[PBE+D3(BJ)] As1 Be2 Na2 Sb1 [P6̄m2]: volume of the conventional unit cell (6 atoms) = 120.2 Å³, volume per atom = 20.04 Å³
[DFT-r2SCAN] Ca2 O6 Ru1 Sb1 [C2/m]: volume of the conventional unit cell (Z = 2) = 240.7 Å³
[DFT-r2SCAN] Co2 Pd1 Sn4 [P1̄]: volume of the conventional unit cell (7 atoms) = 129.7 Å³
[DFT-r2SCAN] F48 Mg8 Si7 Th1 [R3̄]: volume of the conventional unit cell (hexagonal axes, Z = 3) = 2250 Å³
[DFT-r2SCAN] Ag1 Bi2 O8 Pu1 [C2/m]: volume of the conventional unit cell = 368.6 Å³, number of formula units Z = 2
[DFT-PBE] cubic strontium stannate [Pm3̄m]: volume of the conventional unit cell (Z = 1) = 70.32 Å³, volume per atom = 14.06 Å³
[DFT-PBE] Hg1 Te4 Zn3 [P3m1]: volume of the conventional unit cell = 245.5 Å³, number of atoms in the cell = 8
[r2SCAN+D4] Ba9 O30 Sr1 Ti10 [P4]: volume of the conventional unit cell = 638.5 Å³, number of formula units Z = 1, volume per atom = 12.77 Å³
[PET-OMat-S (machine-learned potential)] C3 Hf2 Y1 [P3̄m1]: volume of the conventional unit cell = 81.73 Å³, number of formula units Z = 1
[DFT-r2SCAN] CdRhTe [F-43m]: volume of the conventional unit cell = 258.7 Å³, number of atoms in the cell = 12
[revPBE0] As1 Ge2 Hg2 N3 [C2]: volume of the conventional unit cell (Z = 2) = 272.6 Å³, volume per atom = 17.04 Å³
[DFT-PBEsol] Hf2 K1 La1 O6 [P4/mmm]: volume of the conventional unit cell (10 atoms) = 135.8 Å³
[PET-OMat-S (machine-learned potential)] Au2 K1 Sb1 Se4 [I4̄2m]: volume of the conventional unit cell = 458.9 Å³, number of atoms in the cell = 16
[rev-vdW-DF2] POI2Br [P-1]: volume of the conventional unit cell (10 atoms) = 330.6 Å³
[r2SCAN+D3(BJ)] WNbS4 [P-6m2]: volume of the conventional unit cell (Z = 1) = 111.7 Å³, volume per atom = 18.62 Å³
[rev-vdW-DF2] Pb1 S2 Zn1 [P6̄m2]: volume of the conventional unit cell (8 atoms) = 226.6 Å³